DFT results

[PBE+D3(BJ)] rock salt NaCl, at a pressure of 6 GPa: harmonic average of the effective mass of holes over crystal directions = 1.112 mₑ